Calculated properties

NiCu (P6̄m2)
functional: DFT (PBEsol)
volume of the conventional unit cell: 21.53 Å³
number of atoms in the cell: 2

Nb₆Mo₅Ni (Immm)
functional: DFT (PBEsol)
unit-cell volume (Z = 2): 383.4 Å³

WMoN2 (P-3m1)
functional: PET-OMat-S (machine-learned potential)
unit-cell volume: 40.51 Å³
number of atoms in the cell: 4

TaNbCu₃Ti₃ (P4mm)
functional: HSE06 hybrid DFT
cell volume: 123.5 Å³
number of formula units Z: 1